Computed values

DFT-r2SCAN predicts that InSbS₄ (Imma) (at 600 K) has a phonon frequency below which 50% of the heat is carried for a grain size of 100 nm of 46 cm-1 and a phonon frequency below which 90% of the heat is carried for a grain size of 100 nm of 144 cm-1.
DFT-r2SCAN gives Zn₂PtBa₂ (C2/m) a compression modulus of 31 GPa.
SG4 predicts that a (100)-oriented Cu₂Ba₂O₃ surface (C2/m) (6.5 Å film) has an E_vac − E_CBM of 1.68 eV.
DFT-PBEsol predicts that PtAuWV (Pmmm) has a minimum optical phonon frequency ω_min at the Γ point (imaginary modes negative) of 73.39 cm-1.
DFT-r2SCAN predicts that CoIr2Ga4 (R-3m) has a local magnetic moment on Co of 1.28 μ_B.
DFT-r2SCAN predicts that a-Zr₅₀Al₁₉N₃₁ (remark: a learned potential made the glass; this method failed its lab check) has a κ_tot(300 K) of 3.08 W/(m·K), an electronic part of the thermal conductivity (κ_el) at room temperature of 2.52 W/(m·K) and a lattice component of the thermal conductivity at room temperature of 0.56 W/(m·K).
DFT-r2SCAN predicts that Ni₆WSb (Pmm2) has a theoretical E_g of 0.00 eV.
DFT-r2SCAN gives Pt₂Pd₄Y₂B (I4/mmm) a volume per atom of 16.2 Å³ per atom.
r²SCAN with spin–orbit coupling gives electrons in LaBiO2Te (I4mm) (remark: The undoped crystal's own electrons and holes change the coefficient by 10 μV/K or more up to 10¹⁹ per cm³ at 900 K, and the second set's often at heavier doping and lower temperature too. Those values hang on the gap, and on giving electrons and holes the same relaxation time. r2SCAN usually makes a gap too narrow. HSE06 gives these bands a gap of 1.01 eV) a largest ratio of power factor to scattering time at room temperature of 10 ×10¹⁰ W/(m K² s), a largest ratio of power factor to scattering time at 600 K of 24 ×10¹⁰ W/(m K² s) and a largest ratio of power factor to scattering time at 900 K of 35 ×10¹⁰ W/(m K² s).
DFT-r2SCAN predicts that NaTiO₅As (P2₁/c) has an electronic contribution to the dielectric constant of 3.85, an ionic permittivity of 12.3, a refractive index of 1.96, a linear birefringence of 0.193, a below-bandgap Fresnel reflectance of 0.106 and an electronic polarizability of 11.2 Å³ per formula unit.
r²SCAN+rVV10 predicts that PtLiCsBr₆ (P312) has a volume per atom of 34.6 Å³ per atom.
DFT-r2SCAN gives ZnYPO (R-3m) a Fröhlich coupling constant α for holes of 0.954, a hole polaron binding energy of 50 meV, a polaron effective mass m_p* (holes) of 0.57 mₑ and an average longitudinal optical (LO) phonon energy of 50 meV.
DD-RSH-CAM predicts that a carbon atom occupying an oxygen lattice site (CO) in Al₂O₃ (Pna2₁) (site 4a at 0.02 0.82 0.13) has a transition level ε(+4/+3) measured from the VBM of 3.30 eV, a transition level ε(+4/+3) measured down from the CBM of 5.78 eV, a transition level ε(+3/+1) measured from the VBM of 3.90 eV, a transition level ε(+3/+1) measured down from the CBM of 5.17 eV, a transition level ε(-1/-2) measured from the VBM of 5.71 eV and a transition level ε(-1/-2) measured down from the CBM of 3.36 eV.
DFT-r2SCAN predicts that Cu₂SiTe₂Se (Cmc2₁) has a V_zz(Cu) of 1.80 ×10²¹ V/m², a Cu-site field-gradient asymmetry parameter of 0.30, a magnitude of the Cu quadrupole coupling constant of 9.59 MHz, a highest ν_NQR(Cu) of 4.86 MHz, a V_zz(Si) of -3.21 ×10²¹ V/m² and a Si-site field-gradient asymmetry parameter of 0.76.
DFT-r2SCAN predicts that a (001)-oriented Au₂Nb surface (Cmcm) (4.8 Å film) has a surface energy σ of 1.04 J m-2.
DFT-r2SCAN predicts that Li2W2O7 (P-1) has a density of 6.03 g cm⁻³, an energy above the convex hull of competing phases of -3 meV atom⁻¹ and a cohesive energy per atom of 5.93 eV atom⁻¹.